crystal	space group	theory	result
YPdAl	Pnma	DFT (PBEsol)	cell volume 232.1 Å³; number of atoms in the cell 12; volume per atom 19.35 Å³
Ta4Cu3	P6/mmm	EAM (force field)	cell volume (Z = 1) 107.5 Å³
MgV2S6	C2/m	PET-OMAD-S (machine-learned potential)	cell volume (18 atoms) 402.4 Å³; volume per atom 22.35 Å³
B2CS	I-42d	DFT (PBEsol)	cell volume (16 atoms) 139.2 Å³
TaCoAl10	R-3	DFT (PBE)	cell volume (hexagonal axes, Z = 3) 557.0 Å³
Li3YBi2	P-3m1	r2SCAN meta-GGA	cell volume 135.4 Å³; number of atoms in the cell 6
Ga3BNAs3	Cm	r2SCAN meta-GGA	cell volume 281.4 Å³; number of formula units Z 2
Sr2YS3	P6_3/mmc	r2SCAN+rVV10	cell volume (12 atoms) 297.6 Å³
Y2CN2O2	P-3m1	DFT-LDA	cell volume (7 atoms) 92.35 Å³
RbAgHfS3	P2_1/m	r2SCAN meta-GGA	cell volume (12 atoms) 295.4 Å³
CsCl-type AuLi	Pm-3m	PET-OMat-S (machine-learned potential)	cell volume 30.50 Å³; number of formula units Z 1
K2Co(CO3)2	I-42d	r2SCAN+rVV10	cell volume 606.8 Å³; number of formula units Z 4
BiSb3STe5	Cm	PBE+D3(BJ)	cell volume 610.7 Å³; number of atoms in the cell 20
Li4AgBr5	R3m	vdW-DF-cx	cell volume (hexagonal axes, 30 atoms) 803.8 Å³
Pd2CuSn	Fm-3m	DFT-LDA	cell volume (Z = 4) 235.8 Å³
Ga2Al2P3Sb	R3m	GFN1-xTB (tight binding)	cell volume (hexagonal axes) 551.4 Å³; number of formula units Z 3
Ti2SiPb	P-6m2	DFT (PBEsol)	cell volume (4 atoms) 76.84 Å³
WMoPt3Al7	P312	MACE-MPA-0 (machine-learned potential)	cell volume (Z = 1) 180.7 Å³
ZnZr3Ti2	P4/mmm	r2SCAN+SOC	cell volume 118.9 Å³; number of formula units Z 1
Sc2CuAg	Fm-3m	PET-OMat-S (machine-learned potential)	cell volume 301.1 Å³; number of formula units Z 4
Cd5OTe4	I-4m2	OFR2	cell volume (Z = 2) 588.7 Å³
hexagonal-diamond Ge	P63/mmc	Tersoff (force field)	cell volume 90.51 Å³; number of atoms in the cell 4
HfPd2Al5	I4/mmm	r2SCAN meta-GGA	cell volume 249.1 Å³; number of atoms in the cell 16; volume per atom 15.57 Å³
Ru2Si	P63/mmc	r2SCAN meta-GGA	cell volume 79.01 Å³; number of formula units Z 2
CuGePSe	R3m	r2SCAN meta-GGA	cell volume (hexagonal axes) 244.0 Å³; number of formula units Z 3; volume per atom 20.33 Å³
Li2SiTe3	Imm2	r2SCAN meta-GGA	cell volume 354.0 Å³; number of formula units Z 2
TiTaAl2	P4/mmm	OFR2	cell volume 64.00 Å³; number of formula units Z 1
TlAuI6	C2/m	DFT (PBEsol)	cell volume (Z = 2) 612.5 Å³
Mg3CdSe4	Pmn21	r2SCAN meta-GGA	cell volume (16 atoms) 430.6 Å³
Cd10P2O4S9F4	I-4	r2SCAN+rVV10	cell volume 1206 Å³; number of atoms in the cell 58; volume per atom 20.80 Å³
Ba2CdAs2	Ibam	r2SCAN meta-GGA	cell volume (Z = 4) 657.8 Å³; volume per atom 32.89 Å³
AlNb3O6	R-3	r2SCAN meta-GGA	cell volume (hexagonal axes) 754.2 Å³; number of atoms in the cell 60